First-principles data

Formula, Space group, Method, Result
yttrium osmium oxide (Y6OsO12), R-3, DFT-r2SCAN, cell volume (hexagonal axes) 769.5 Å³; number of formula units Z 3
intermetallic NbRu, P4/mmm, DFT-PBEsol, volume of the unit cell 30.90 Å³; number of formula units Z 1
intermetallic TaCu3, Pmmn, DFT-r2SCAN, conventional cell volume (8 atoms) 104.4 Å³; volume per atom 13.05 Å³
DyB3O6, P21/c, r2SCAN+rVV10, cell volume 467.2 Å³; number of atoms in the cell 40
Fe3PtNi8, C2/m, EAM (force field), unit cell volume (Z = 2) 268.7 Å³; volume per atom 11.19 Å³
barium calcium copper oxide (BaCaCu4O6), Pmm2, MACE-MPA-0 (machine-learned potential), cell volume V 170.5 Å³; number of formula units Z 1; volume per atom 14.21 Å³
titanium indium nitride (Ti6In2N), Fm-3m, DFT-r2SCAN, unit cell volume 579.9 Å³; number of atoms in the cell 36; volume per atom 16.11 Å³
niobium telluride (NbTe4), P4/mcc, DFT-r2SCAN, conventional cell volume 302.2 Å³; number of formula units Z 2